Simulation summary

Q: What does DFT (r2SCAN) give for GdO2 [C2/m] (remark: other calculations of this phase find no net moment)?
A: The magnetic moment is 7.00 μB per formula unit.